Calculated properties

## α-NbO2, 3d5/2 core orbital of niobium
HSE06 hybrid DFT results
binding energy relative to the valence band maximum: 203.60 eV